Within SevenNet-0 (machine-learned potential), α-PbO2-type germanium dioxide is found to have a unit cell volume (12 atoms) of 114.1 Å³ and a volume per atom of 9.512 Å³.
α-calcium was studied in PET-OMat-S (machine-learned potential), where its unit-cell volume (4 atoms) equals 168.2 Å³ and its volume per atom equals 42.05 Å³.
the actinium gold antimonide AcAuSb$_{2}$ (space group No. 129) was studied in r2SCAN+rVV10, where its unit cell volume equals 224.2 Å³ and its number of formula units Z equals 2.
Within r2SCAN+rVV10, the gadolinium bismuth telluride GdBiTe$_{3}$ (space group No. 160) is found to have a unit cell volume (hexagonal axes) of 525.3 Å³ and a number of atoms in the cell of 15.
Within r²SCAN, intermetallic Lu$_{3}$Y$_{3}$Ni$_{2}$ (space group No. 38) is found to have a unit-cell volume of 406.4 Å³, a number of formula units Z of 2 and a volume per atom of 25.40 Å³.
Within r²SCAN, LaKGeSe$_{4}$ (space group No. 4) is found to have a volume of the unit cell (Z = 2) of 427.3 Å³.
Within r2SCAN+U+rVV10, MoO3 (space group Pm) is found to have a conventional cell volume (16 atoms) of 213.3 Å³.
Within r2SCAN+U, rosiaite-type nickel antimonate (space group No. 162) is found to have a unit cell volume of 103.0 Å³, a number of atoms in the cell of 9 and a volume per atom of 11.44 Å³.
intermetallic V$_{13}$Fe$_{2}$ (space group No. 2) was studied in r²SCAN, where its unit-cell volume equals 192.4 Å³ and its number of atoms in the cell equals 15.
lithium hydrosulfide (LiSH) (space group No. 40) was studied in r²SCAN, where its unit cell volume (Z = 4) equals 186.9 Å³.
Within r²SCAN, the hafnium zirconium nitride HfZrN (space group No. 156) is found to have a conventional cell volume of 47.85 Å³ and a number of atoms in the cell of 3.
Within GGA-PBEsol, strontium lanthanum aluminate (SrLaAlO$_{4}$) (space group No. 107) is found to have a unit cell volume (Z = 2) of 174.8 Å³ and a volume per atom of 12.49 Å³.
Ca3Al4Sn2 (space group P-62m) was studied in r²SCAN, where its unit cell volume equals 213.8 Å³ and its number of atoms in the cell equals 9.
Within GGA-PBEsol, LiNO₃ (space group R-3c) is found to have a volume of the unit cell (hexagonal axes, Z = 6) of 285.1 Å³ and a volume per atom of 9.503 Å³.
LaLuO3 (space group P3m1) was studied in GGA-PBEsol, where its volume of the conventional unit cell equals 213.8 Å³, its number of atoms in the cell equals 15 and its volume per atom equals 14.25 Å³.
Na2HfTeO6 (space group R-3) was studied in HSE06, where its volume of the conventional unit cell (hexagonal axes) equals 355.8 Å³ and its number of formula units Z equals 3.